InGaP2 (100) (P-4m2) [zincblende (110)]/ZnSiAs2 (110) (I-42d) interface by r2SCAN+rVV10 with HSE06 band edges (remark: not checked against measurements) => ΔE_v (InGaP2 relative to ZnSiAs2) -0.23 eV, ΔE_c (InGaP2 relative to ZnSiAs2) -0.14 eV
A15 V3Pd (Pm-3n) by r²SCAN => calculated band-gap energy 0.00 eV; vs measured: band gap 0 eV (A15, a metal, no gap)
As3 Ca3 Dy1 (Cc, no. 9) by HSE (remark: 4f levels left out) => calculated min. direct gap 1.66 eV
LaAuO3 (Pbcm) by HSE => calculated min. direct gap 3.51 eV, bandgap calculated with spin–orbit coupling (SOC) 3.45 eV, calculated spin-orbit-corrected direct band-gap energy 3.45 eV
Li12 Mn2 O9 (P1, no. 1) by r2SCAN+U shifted to the HSE06 gap => calculated absorption onset relative to the band gap 0.08 eV, energy at which direct absorption first reaches 10 per micrometre 4.75 eV, α at 589 nm (direct transitions only) 0.00 per μm, ideal solar conversion efficiency of a 0.5 micron thick PV cell without phonon-assisted absorption 8.8 %
B2 In5 N1 Sb6 (R3m, no. 160) by r²SCAN => ρ 5.727 g/cm^3, average distance from each atom to its closest neighbor 2.456 Å, unit-cell parameter a 4.252 Å, unit cell dimension c 74.46 Å, average distance from the N site to the atoms in its nearest-neighbour shell 1.436 Å
Mg1 Ni1 Sc1 Zn1 (F-43m, no. 216) by r²SCAN => average net Bader charge per Sc atom 1.46 e, average net Bader charge per Mg atom 1.55 e, average net Bader charge per Ni atom -1.68 e, average net Bader charge per Zn atom -1.32 e
RuB (P-6m2) by r²SCAN => calculated band-gap energy 0.00 eV
PrOI (001) (P4/nmm)/RbHoS2 (0001) (R-3m) interface by r2SCAN+rVV10 with HSE06 band edges (remark: 4f levels left out) => ΔE_v (PrOI relative to RbHoS2) -3.74 eV, ΔE_c (PrOI relative to RbHoS2) -2.58 eV
orthorhombic perovskite calcium iridate, temp. 300 K by r²SCAN => frequency at which the normalised accumulated lattice thermal conductivity reaches 50% 73 1/cm, frequency at which the normalised accumulated lattice thermal conductivity reaches 90% 185 1/cm
Ca2 Ga1 Pd4 Sn3 (P-4m2, no. 115) by r²SCAN => elastic stiffness C11 104 GPa, elastic stiffness C12 59.4 GPa, elastic stiffness C13 90.0 GPa, elastic stiffness C33 116 GPa, elastic stiffness C44 19.7 GPa, elastic stiffness C66 17.9 GPa
AgHg2GaS4 (I-42m), Ga on Hg's site, in the growth that favours it most by r2SCAN with HSE06 band edges => formation energy in the +1 charge state with the Fermi level at the valence band maximum -0.91 eV, formation energy in the 0 charge state with the Fermi level at the valence band maximum 0.27 eV
NH4NiGa2(PO4)3·2H2O (C2/c) by HSE => electronic contribution to the dielectric constant 2.57, index of refraction 1.60, optical anisotropy Δn 0.034, reflectivity below the band gap 0.054, α_e 23.4 Å³ per formula unit
VGe2–Ge (110) interface by r²SCAN => interfacial energy 0.91 J/m²
orthorhombic-I zirconium(IV) oxide, Ta replacing Zr by r2SCAN with HSE06 band edges => ZPL position for hole capture by a center of charge 0 4.50 eV, lattice reorganization energy λ (h⁺ capture, initial q = 0) 0.73 eV, average phonon energy for hole capture in charge state 0 78 meV, lower-bound Huang-Rhys factor for capture of a hole by the defect with charge 0 9.4, classical activation barrier to radiationless hole capture at a centre of charge 0 4.83 eV, E_em (radiative h⁺ capture, initial charge 0) 3.77 eV
Rb3LiMn2Cl8 (P-3m1) by r2SCAN+U+rVV10 => hole effective mass m_h* in the (001) plane 2.0 m_e, c-axis hole effective mass 20 m_e